Simulation summary

[LDA] GeSSe in P3m1, no. 156, ultrathin sheet, 2L: cleavage energy = 0.2 J m⁻²